Computed values

FrRuCl6 (R-3) by DFT-PBEsol (remark: not the ground state) -> enthalpy of formation -0.91 eV per atom
NbOF (No. 2) by DFT (r2SCAN) -> enthalpy of formation -2.80 eV per atom